Computed values

Task: estimate the r2SCAN meta-GGA result for the La-Rh-Ag compound La6RhAg5 in #65.
Answer: volume per atom 27 Å³ per atom

Task: estimate the vdW-DF2 result for IrAu7 in Fm-3m.
Answer: volume per atom 20 Å³ per atom